With r2SCAN, we obtain for orthorhombic RhP in Pnma, no. 62 an interband ε_2 at 3 eV of 17 and an interband ε_2 at 5 eV of 12.

With a dielectric-dependent hybrid + spin-orbit coupling, we obtain for the BaZrO3/BaSn0.75Zr0.25O3 heterojunction, (001) orientation, at the in-plane lattice constant of BaZrO3 a band offset VBM(BaZrO3) − VBM(BaZr0.25Sn0.75O3) of 0.129 eV, a theoretical E_g(BaZrO3) of 5.163 eV and a theoretical E_g(BaSn0.75Zr0.25O3) of 4.414 eV.

Calculations on tetragonal ZrOTe in P4/nmm, no. 129 with r2SCAN+rVV10 and r2SCAN yield an average LO phonon energy of 37 meV.

With r2SCAN+rVV10, we obtain for trigonal KBaYBr6 in P-31c, no. 163 a potassium 3p occupation number per atom of 6.0, a K 3p-band center vs. VBM (occupied states) of -11.79 eV, a barium 5p occupation number per atom of 6.0, a Ba 5p-band center vs. VBM (occupied states) of -11.13 eV, an yttrium 4d occupation number per atom of 1.7 and a bromine 4p occupation number per atom of 5.6.

Calculations on the point defect Al_Zr in zircon-type ZrSiO4 with r2SCAN with HSE06 band edges yield an acceptor ionization energy (-1/0) of 1.26 eV and a (-1/0) defect level below the bottom of the conduction band of 5.19 eV.

Calculations on the point defect V_P in tetragonal ordered ZnGe0.5Si0.5P2 in I-4, no. 82 (in the growth that favours it most) with r2SCAN with HSE06 band edges yield a formation energy E_f of the defect with charge +3 for a Fermi level at the top of the valence band of 2.03 eV, a formation energy E_f of the defect with charge +1 for a Fermi level at the top of the valence band of 1.55 eV, a formation energy E_f of the defect with charge 0 for a Fermi level at the top of the valence band of 2.27 eV and a formation energy E_f of the defect with charge -1 for a Fermi level at the top of the valence band of 3.47 eV.

With r2SCAN, we obtain for orthorhombic CaLu2O4 in Pnma, no. 62 (at 300 K) a third- to second-order force ratio F_3/F_2 in percent at classical thermal displacements of 15, a four-phonon share of heat-carrying phonon scattering in per cent of 14 and a tunnelling contribution as a percentage of thermal conductivity of 15.

With r2SCAN+rVV10, we obtain for As29Ge32Se39 glass (remark: a learned potential made the glass) a mean Born effective charge (BEC) on arsenic atoms of -0.01 e, a mean Born effective charge (BEC) on germanium atoms of 2.05 e and a mean Born effective charge (BEC) on selenium atoms of -1.67 e.

With r2SCAN, harmonic, we obtain for orthorhombic BaBi2Ta2O9 in Fmm2, no. 42 a lowest Γ-point optical phonon frequency (r2SCAN, negative if imaginary) of 7 cm-1, a highest Γ-point phonon frequency without LO-TO splitting (r2SCAN) of 907 cm-1, a lowest phonon frequency at cell-doubling wave vectors from r2SCAN (negative values denote imaginary modes) of 23 cm-1, a wavenumber of the largest imaginary mode at the r²SCAN level (written as negative, 0 if absent) of 0 cm-1, an ω_max (r2SCAN) of 907 cm-1 and a mean vibrational frequency from the r²SCAN functional of 309 cm-1.

With r2SCAN+rVV10, we obtain for Fm-3m Au(110) on P63/mmc CaIn2P2(10-10) a shortest nearest-neighbor distance across the interface of 2.47 angstrom and an interface dipole potential of 1.40 eV.

With PBEsol, we obtain for trigonal Ca2SF2 in P-3m1, no. 164 (+1.5% shear strain between [0001] and [1-100]) a strain energy per atom of 0.591 meV atom⁻¹ and a shear component of the stress tensor of 0.745 GPa.

Calculations on Hf on Sc's site in CuScHfS4 in Imma (in the growth that favours it most) with r2SCAN with HSE06 band edges (remark: further charges may be stable; Its formation energy is below zero at every Fermi level, so either the crystal takes up this defect in bulk, or a competing phase that would limit it isn't listed) yield an E_form (E_F at midgap) of -0.65 eV.